Ir2Ca2Ge2B (C2/m); r²SCAN; volume 19 Å³/atom
Au4CaBa3 (P4/mmm); r²SCAN; states at Fermi level with spin-orbit coupling 0.70 per eV per atom
InZnGeAs3 (Cm), tin substituting for indium (Sn_In); HSE06; transition level above valence band (+1/0) 0.30 eV; transition level below conduction band (+1/0) 0.00 eV
PtTeSe/InSe van der Waals heterostructure; r²SCAN+rVV10; binding energy 13.5 meV/Å²; spacing 3.34 Å; interface dipole 0.104 eV
Mg2CaAt6 (C2/m); r²SCAN+rVV10; electrons per atom (filled shells, At 6p) 5.6; band centre from the valence band top (filled shells, At 6p) -1.49 eV
Cu2(CH4N2S)(CN)2 (P21); r²SCAN; electron effective mass 0.83 m_e
K3CsTe2 (Pmc2_1); r²SCAN+rVV10; formation energy -1.2 eV/atom
ThCs2IBr5 (I4mm); r²SCAN+rVV10; energy above hull 8 meV/atom; cohesive energy 3.87 eV/atom; density 4.74 g/cm³; formation energy with spin-orbit coupling -2.001 eV/atom
GaPt2Ni5Si2 (P4/mbm); r²SCAN; reflectance (450 nm) 54 %; reflectance (550 nm) 58 %; reflectance (633 nm) 60 %; reflectance (650 nm) 60 %
GaAg3Mg6 (P2_1/m); r²SCAN; formation energy -0.2 eV/atom
hafnium germanate (HfGeO4) (I4_1/amd); PBEsol; static dielectric constant 14
NaPrPb (P63/mmc); r²SCAN, with independent particles; film's extinction coefficient k at 248 nm 2.24; film's refractive index n at 248 nm 1.43
Ru2NiCuO6 (R3); r²SCAN+U; density 6.85 g/cm³; energy above competing phases 113 meV/atom; states at Fermi level 0.37 per eV per atom
BaIn2GaSn (Imm2); r²SCAN; interband ε2 (0.5 eV) 34; interband ε2 (0.75 eV) 29; interband ε2 (1 eV) 26; interband ε2 (1.25 eV) 25; interband ε2 (1.5 eV) 25; interband ε2 (2 eV) 26
Sb2Se3 (P-1), on the lattice of Sb2S3; HSE06+D3(BJ); theoretical smallest direct gap 1.564 eV [observed: unstrained Sb2Se3 (Pnma): smallest direct gap = 1.22 eV]
Au(100) on FeF2(001); r²SCAN+rVV10 (remark: this method failed a lab check: work of separation); work of separation 1.05 J/m²
ZnLu2O4 (C2/m); r²SCAN; mean Bader charge (Lu) 2.19 e; mean Bader charge (Zn) 1.22 e; mean Bader charge (O) -1.40 e
In3TlNa4O8 (R-3m), at 600 K; r²SCAN; median free path (heat carriers) 18 nm; median speed (heat carriers) 2.9 km/s; median lifetime (heat carriers) 5.4 ps
Ba2AsI (R3m); r²SCAN (remark: doubtful); hole mass (harmonic mean over directions) 2.006 m_e
platinum (Pt) (Fm-3m), no spin; r²SCAN+rVV10; density 21.43 g/cm³; cohesive energy 6.12 eV/atom [observed: Pt (Fm-3m): density = 21.45 g/cm³ (pure); Pt (fcc, Fm-3m): cohesive energy = 564 kJ/mol, or 5.85 eV per atom (0 K)]
magnesium monoxide (MgO) (Fm-3m), boron–nitrogen complex (B_Mg–N_O); HSE06 (remark: B_Mg–N_O(+4) has rearranged away from the named sites; B_Mg–N_O(+4) may not be converged); net spin moment (charge +4) 0 μB
calciborite (CaB2O4) (Pccn); HSE06; theoretical least direct gap 7.92 eV; theoretical band gap with spin-orbit coupling 7.90 eV
GaDy (Cmcm); r²SCAN; elastic constant (C11) 116 GPa; elastic constant (C12) 45.7 GPa; elastic constant (C13) 54.1 GPa; elastic constant (C22) 144 GPa; elastic constant (C23) 37.1 GPa; elastic constant (C33) 129 GPa
CaSb10O10S6 (C2/c), oxygen antisite on the sulfur site (O_S), site 8f at 0.17 0.07 0.31; r²SCAN with HSE06 band edges (remark: further charges may be stable; The perfect crystal gains by a distortion that a defect or a carrier set off in another calculation, so it is probably unstable at 0 K, and these numbers are for the undistorted form); unpaired electrons (charge +1) 1; unpaired electrons (charge 0) 0.00
C6H12Li2O12S2 (P-1), electrons as charge carriers; HSE06 with spin–orbit coupling (remark: The electrons are so heavy that they may hop rather than move in bands, which the calculation assumes); Seebeck coefficient at 600 K (doping 1e+18 per cm³) -747 μV/K; Seebeck coefficient at 600 K (doping 1e+19 per cm³) -548 μV/K; Seebeck coefficient at 600 K (doping 1e+20 per cm³) -349 μV/K; Seebeck coefficient at 600 K (doping 1e+21 per cm³) -141 μV/K
Y2BaTe4 (Pnma), yttrium antisite on the barium site (Y_Ba); HSE06; transition level above valence band (+1/0) 1.38 eV; transition level below conduction band (+1/0) 0.03 eV
Al3Pd4La2 (Cmce); r²SCAN; permittivity at 633 nm (ε1) -2.9; permittivity at 633 nm (ε2) 16
Be2SiO4 (I-42d), temperature: 300; r²SCAN; lattice thermal conductivity along c at 300 K by the Boltzmann equation in r2SCAN 84.30 W/(m K)
tetragonal SnTiO3; r²SCAN; volume 13 Å³/atom
scheelite-type hafnium(IV) silicate, at 300 K; r²SCAN; frequency below which heat is carried (50%) 76 cm-1; frequency below which heat is carried (90%) 306 cm-1
SnBiSr2Se5 (Cmc2_1); r²SCAN+rVV10; electrons per atom (filled shells, Bi 6s) 2.0; band centre from the Fermi level (filled shells, Bi 6s) -11.60 eV; electrons per atom (filled shells, Bi 6p) 2.3; electrons per atom (filled shells, Sn 5s) 1.5; band centre from the Fermi level (filled shells, Sn 5s) -7.95 eV; electrons per atom (filled shells, Sn 5p) 2.1
C4H18B2P2 (P21/c); r²SCAN+rVV10 shifted to the HSE06 gap; refractive index at long wavelengths 1.66; electronic permittivity 2.77; refractive index at 589 nm 1.69; birefringence at long wavelengths 0.030; birefringence at 589 nm 0.034; Abbe number 43